DFT results

Crystal	Space group	Case	Method	Remark	Result	experimental value
Ag5Al3	P1, triclinic	-	r2SCAN meta-GGA	-	DOS at the Fermi level 0.23 per eV per atom	-
Cd3Zn5S6Se2	P3m1, trigonal	-	GGA-PBEsol	-	electron effective mass 0.13 m0	-
BiCdFeO4	Cmcm, orthorhombic	-	r2SCAN+U	-	spacing between the uppermost valence band and the next one of like spin 0.71 eV	-
Cu12AuGa3	P4/mmm	-	r2SCAN meta-GGA	-	interband contribution to ε_2 at 3 eV 7.2; interband contribution to ε_2 at 5 eV 6.5	-
vacancy-ordered double perovskite Tl2ZrCl6	-	-	r2SCAN+rVV10	-	distance to the convex hull 0.0 meV/atom; energy of cohesion 3.88 eV atom⁻¹; mass density 4.85 g/cm^3; formation energy per atom including spin-orbit coupling -1.778 eV atom⁻¹	density 4.65 g/cm³
Ca5Si7	P-62m, hexagonal	-	r2SCAN meta-GGA	-	interband contribution to ε_2 at 0.5 eV 23; interband contribution to ε_2 at 0.75 eV 25; interband contribution to ε_2 at 1 eV 16; interband contribution to ε_2 at 1.25 eV 10; interband contribution to ε_2 at 1.5 eV 9.3; interband contribution to ε_2 at 2 eV 9.5	-
ordered CdS0.8Te0.2(100) slab	I-4m2, tetragonal	8.5 Å thick layer	PET-MAD-S 1.6 (machine-learned potential)	-	surface energy σ 0.4 J m⁻²	-
Ni6InSb	P-6m2	-	GGA-PBEsol	-	B_0 187 GPa	-
Sr4SbAsO	I4mm	Li on Sr's site, site 4b at 0 0.5 0.16	HSE06 hybrid DFT	further charges may be stable	acceptor ionization energy (0/-) 0.02 eV; E_c − ε(0/-) 1.72 eV	-
Lu(NH3)Br3	P-1, triclinic	-	r2SCAN+rVV10	-	distance to the convex hull 0.0 meV/atom; energy of cohesion 3.89 eV atom⁻¹; mass density 4.45 g/cm^3	-
La3Rh7Sb4	C2/m, monoclinic	-	r2SCAN meta-GGA	-	interband contribution to ε_2 at 3 eV 12; interband contribution to ε_2 at 5 eV 8.6	-
Cu2C5NH4SBr	Pc	-	r2SCAN meta-GGA	signs depend on the cell's orientation	piezoelectric coefficient e31 -0.11 C/m2; piezoelectric coefficient e32 0.14 C/m2; piezoelectric coefficient e33 0.03 C/m2; piezoelectric coefficient e35 0.00 C/m2	-
MgPb3S3Se(010) slab	Cm, monoclinic	10.2 Å thick layer	PBEsol+SOC	doubtful: it includes the strain energy of another functional's geometry	surface energy σ 0.5 J m⁻²	-
chalcopyrite CuInTe2	-	electron transport	r2SCAN + spin-orbit coupling	The undoped crystal's own electrons and holes change the coefficient by 10 μV/K or more up to 10¹⁸ per cm³ at 600 K and up to 10¹⁹ at 900 K, and the second set's often at heavier doping and lower temperature too. Those values hang on the gap, and on giving electrons and holes the same relaxation time. r2SCAN usually makes a gap too narrow. HSE06 gives these bands a gap of 0.80 eV	S at carrier concentration 1e+18 cm⁻³ and T = 600 K -220 μV K⁻¹; S at carrier concentration 1e+19 cm⁻³ and T = 600 K -126 μV K⁻¹; S at carrier concentration 1e+20 cm⁻³ and T = 600 K -123 μV K⁻¹	-
ZrNbB3	Cmcm	-	r2SCAN meta-GGA	-	second-order elastic constant C11 456 GPa; second-order elastic constant C12 137 GPa; second-order elastic constant C13 146 GPa; second-order elastic constant C22 563 GPa; second-order elastic constant C23 84.6 GPa; second-order elastic constant C33 559 GPa	-
CaIr2SiGe	I4mm	-	LAK	-	heat of formation -0.9 eV atom⁻¹	-
FeGeOS	P212121, orthorhombic	-	r2SCAN shifted to the HSE06 gap	-	RI at 589 nm (along a) 2.78; n (E ∥ b, λ = 589 nm) 2.57; refractive index n in the crystallographic c direction at λ = 589 nm 2.56	-
MgPtCuGa	F-43m, cubic	-	r2SCAN meta-GGA	-	B_0 135 GPa	-
C14H12O8S4	P-1	+1.2% uniaxial strain along [100]	r2SCAN meta-GGA	-	direction-averaged hole mass m_h (harmonic mean) 2.201 m0	-
Cs2TlVF6	R-3m	-	r2SCAN+U	-	second-order elastic constant C11 60.1 GPa; second-order elastic constant C12 28.4 GPa; second-order elastic constant C13 33.7 GPa; second-order elastic constant C33 53.7 GPa; second-order elastic constant C44 20.2 GPa; second-order elastic constant C14 -7.2 GPa	-
Sr2CeI6	C2/m, monoclinic	-	r2SCAN+rVV10	-	5d orbital population per Ce atom (occupied states) 1.6; 4f orbital population per Ce atom (occupied states) 1.6; occupied Ce 4f band center relative to the Fermi level -0.10 eV; 5p orbital population per I atom (occupied states) 5.5; occupied I 5p band center relative to the Fermi level -4.84 eV	-
tetragonal BaTiO3(100) with a BaZrO3(110) overlayer	-	-	r2SCAN+rVV10	-	W_sep 1.93 J m⁻²; shortest interatomic distance across the interface 1.84 Å; potential step due to the interface dipole -0.195 eV	-
Sc2YAl2N5	R3m, rhombohedral	(0001) in-plane biaxial strain of +3%	PET-OMat-S+D3(BJ) (machine-learned potential)	-	wavenumber of the lowest-lying optical phonon at the Brillouin zone centre (negative if imaginary) 108.7 cm-1	-
ordered Y2Te0.75Se0.25	Amm2, orthorhombic	-	MACE-MPA-0 (machine-learned potential)	-	heat of formation -0.9 eV atom⁻¹	-
ZrZn2In	P4/mmm	-	r2SCAN meta-GGA	-	heat of formation -0.4 eV atom⁻¹	-
TiNbSe3	P6322	-	vdW-DF3-opt2	-	V/N 20 Å3/atom	-
SrCaPdZn	R3m, rhombohedral	-	r2SCAN+rVV10	-	real part ε_1 of the complex permittivity for 633 nm light -9.7; imaginary part of the dielectric function at 633 nm 6.1	-
ZnSi8S	R3m, rhombohedral	-	r2SCAN meta-GGA	-	B_0 89 GPa	-
Zr4CuZn	I422	-	r2SCAN meta-GGA	-	interstitial electron count per f.u. 0.13	-
γ-TeO2	-	iron-for-tellurium substitution	HSE06 hybrid DFT	-	ε(2-/4-) − E_v 3.96 eV; E_c − ε(2-/4-) 0.29 eV	-
Zr3Ni8Au	P3m1, trigonal	-	r2SCAN meta-GGA	-	B_0 187 GPa	-
Hf4WZn3	P4/mmm	-	r2SCAN meta-GGA	-	calculated band gap 0.0 eV	-